With r²SCAN+U+rVV10, we obtain for Co$_4$(C$_2$O$_4$)(PO$_4$)$_2$·2H$_2$O (P2$_1$/c, #14) a m$_h$ at 5° to [100] of 8.2 m₀, a hole effective mass along [010] of 9.1 m₀ and a hole effective mass at 5° from the normal to the ab plane of 27 m₀.

Calculations on the lutetium nickel fluoride LuNiF$_6$ (C2/m, #12) with r²SCAN+U yield a hole effective mass along [010] of 0.87 m₀ and an effective hole mass along the crystallographic c axis of 1.1 m₀.